{"formula": "Mg6PbO8 (magnesium lead oxide)", "sg": "Fm-3m, cubic", "xc": "r²SCAN-L", "volume of the conventional unit cell [Å³]": 635.9, "number of formula units Z": 4}
{"formula": "FeSeSN3Cl2", "sg": "P-1, triclinic", "xc": "r²SCAN+rVV10", "cell volume V (Z = 2) [Å³]": 293.6}
{"formula": "Ba2ZnSbAs", "sg": "P2_1/m, monoclinic", "xc": "r²SCAN+rVV10", "conventional cell volume (10 atoms) [Å³]": 345.4, "volume per atom [Å³]": 34.54}
{"formula": "Pb3GeS4", "sg": "I4/mmm, tetragonal", "xc": "r²SCAN+rVV10", "volume of the unit cell (16 atoms) [Å³]": 395.5}
{"formula": "Fe3B2 (iron boride)", "sg": "P4/mbm, tetragonal", "xc": "r2SCAN", "remark": "doubtful", "unit cell volume [Å³]": 88.45, "number of formula units Z": 2, "volume per atom [Å³]": 8.845}
{"formula": "Cd2ZnSe2Te", "sg": "P3m1, trigonal", "xc": "Stillinger-Weber (force field)", "volume of the conventional unit cell [Å³]": 167.6, "number of formula units Z": 1}
{"formula": "In2Ga2NSb3", "sg": "P3m1, trigonal", "xc": "HSEsol", "cell volume V [Å³]": 207.0, "number of formula units Z": 1}
{"formula": "RuMn", "sg": "P4/mmm", "xc": "rMS-RPBEl", "conventional cell volume [Å³]": 25.50, "number of formula units Z": 1}
{"formula": "intermetallic RuNiCu5Al", "sg": "Pmm2, orthorhombic", "xc": "MACE-MPA-0 (machine-learned potential)", "unit-cell volume [Å³]": 98.76, "number of atoms in the cell": 8, "volume per atom [Å³]": 12.35}
{"formula": "AlInB4N3P3", "sg": "Cm, monoclinic", "xc": "PBEsol", "unit cell volume [Å³]": 265.5, "number of atoms in the cell": 24}
{"formula": "Sr4Te3Se5", "sg": "P1, triclinic", "xc": "r2SCAN", "cell volume V [Å³]": 387.7, "number of formula units Z": 1}
{"formula": "LiZn2ScS4 (lithium zinc scandium sulfide)", "sg": "P3m1, trigonal", "xc": "r²SCAN+rVV10", "volume of the conventional unit cell (Z = 1) [Å³]": 156.6}